First-principles data

According to r2SCAN+rVV10, harmonic, at constant volume, orthorhombic tungsten hexafluoride (WF6) (#62) has a r2SCAN harmonic phonon heat capacity at 298 K of 137.2 J/(mol K). At the r2SCAN+rVV10, harmonic, at constant volume level, orthorhombic Ba1 Sb2 Sn1 (#62) (element: Sn) shows a r2SCAN harmonic phonon heat capacity at 298 K of 98.0 J/(mol K). At the r2SCAN, harmonic, at constant volume level, cubic zinc thiogallate (ZnGa2S4) (#227) shows a r2SCAN harmonic phonon heat capacity at 298 K of 157.5 J/(mol K). Measurements on ZnGa2S4 (phase not stated) find a heat capacity of 164.6 J/(mol K) (300 K, smoothed values). At the r2SCAN, harmonic, at constant volume level, SrH(OH) (P4/nmm) shows a r2SCAN harmonic phonon heat capacity at 298 K of 61.6 J/(mol K). According to r2SCAN+rVV10, harmonic, at constant volume, P12O25 (P21/m) has a r2SCAN harmonic phonon heat capacity at 298 K of 566 J/(mol K). According to r2SCAN, harmonic, at constant volume, CuPdTe2 (P-3m1) has a r2SCAN harmonic phonon heat capacity at 298 K of 97.6 J/(mol K). According to r2SCAN, harmonic, at constant volume, Y7In3N2 (Cmmm) has a r2SCAN harmonic phonon heat capacity at 298 K of 277 J/(mol K). At the r2SCAN, harmonic, at constant volume level, perovskite LaNiO3 (#167) shows a r2SCAN harmonic phonon heat capacity at 298 K of 103.0 J/(mol K). At the r2SCAN, harmonic, at constant volume level, DyCu4Ga8 (I4/mmm) shows a r2SCAN harmonic phonon heat capacity at 298 K of 312 J/(mol K). At the r2SCAN, harmonic, at constant volume level, rhombohedral Co1 Ni5 S8 (#166) shows a r2SCAN harmonic phonon heat capacity at 298 K of 301 J/(mol K). At the r2SCAN, harmonic, at constant volume level, orthorhombic Co3 Ga2 Mn3 (#47) shows a r2SCAN harmonic phonon heat capacity at 298 K of 184.8 J/(mol K). At the r2SCAN, harmonic, at constant volume level, W3Si4 (I4/mmm) shows a r2SCAN harmonic phonon heat capacity at 298 K of 150.5 J/(mol K). At the r2SCAN+rVV10, harmonic, at constant volume level, orthorhombic Cs1 F4 I1 O1 (#62) shows a r2SCAN harmonic phonon heat capacity at 298 K of 149.1 J/(mol K). At the r2SCAN, harmonic, at constant volume level, tetragonal N5 Ta4 (#87) shows a r2SCAN harmonic phonon heat capacity at 298 K of 166.5 J/(mol K). At the r2SCAN, harmonic, at constant volume level, ErIrBe4 (F-43m) (element: Ir) shows a r2SCAN harmonic phonon heat capacity at 298 K of 114.6 J/(mol K). According to r2SCAN, harmonic, at constant volume, cubic Al1 Bi8 Ni8 Pr7 (#216) has a r2SCAN harmonic phonon heat capacity at 298 K of 581 J/(mol K).